| Formula | Space group | System | Theory | Remark | Result |
|---|---|---|---|---|---|
| Cu3PaTe4 | P-43m, #215 | (311) surface | r²SCAN+rVV10 | may be polar | E_surf 0.45 J/m2 |
| GaHfRh2 | P4/mmm, #123 | - | DFT-r2SCAN | - | Rh 4d partial density of states at the Fermi level per eV per Rh atom 0.27; Hf 5d partial density of states at the Fermi level per eV per Hf atom 0.29; Ga 4s partial density of states at the Fermi level per eV per Ga atom 0.097; Ga 4p partial density of states at the Fermi level per eV per Ga atom 0.16 |
| CaCuLaSSe2 | Cmcm, #63 | free carriers (electrons) | r²SCAN + spin-orbit coupling | - | absolute Seebeck coefficient S(T = 300 K) at doping level N = 1e+18 cm⁻³ -481 μV/K; absolute Seebeck coefficient S(T = 300 K) at doping level N = 1e+19 cm⁻³ -285 μV/K; absolute Seebeck coefficient S(T = 300 K) at doping level N = 1e+20 cm⁻³ -111 μV/K; absolute Seebeck coefficient S(T = 300 K) at doping level N = 1e+21 cm⁻³ -26 μV/K |
| La2Pt4Sn3Sb | P-4m2 | - | DFT-r2SCAN | - | Sb 5p partial density of states at the Fermi level per eV per Sb atom 0.23 |
| Ca4Hf4O11 | Pm | - | DFT-r2SCAN | - | strongest infrared line wavenumber 247 cm⁻¹; maximum IR mode intensity 3292 km/mol; summed IR intensity ΣI_IR 23423 km/mol; highest polar LO phonon frequency 791 cm⁻¹ |
| HfN3NbZr | P6_3mc, #186 | - | PET-OMat-S (machine-learned potential) | - | formation energy -1.53 eV per atom |
| In4Sc3Ti | I4/mmm, #139 | - | SevenNet-l3i5 (machine-learned potential) | - | softest optical mode frequency at q = 0 (negative if unstable) 35.55 cm⁻¹ |
| CuSc5 | C2/m, #12 | - | DFT-r2SCAN | - | magnetization 0.11 T; P(EF) 8 % |
| ZnAs2 | P43212 | - | r²SCAN shifted to the HSE06 gap | - | real part of the refractive index at 589 nm with the electric field perpendicular to c 4.03; RI at 589 nm (along c) 3.75 |
| C13H13CuN3O3 | P2_1, #4 | - | r²SCAN+rVV10 shifted to the HSE06 gap | - | long-wavelength index of refraction 1.77; ε∞ 3.15; real part of the complex refractive index at 589 nm 1.83; Δn (long-wavelength limit) 0.342; birefringence (λ = 589 nm) 0.379; Abbe coefficient 18 |
| Ba2Fe3O8Y | P4/mmm, #123 | temperature: 300 K | r²SCAN+U | - | median group velocity of heat-carrying phonons along the direction of lowest thermal conductivity 2.2 km/s; median relaxation time τ of the heat carriers in the most thermally resistive direction 13 ps |
| BiLa3Sb2 | Immm, #71 | - | r²SCAN+rVV10 | - | number of electrons in occupied 5d states per La atom 1.9; number of electrons in occupied 4f states per La atom 0.2; occupied La 4f band center relative to the Fermi level -1.15 eV; number of electrons in occupied 6s states per Bi atom 1.6; occupied Bi 6s band center relative to the Fermi level -10.14 eV; number of electrons in occupied 6p states per Bi atom 3.7 |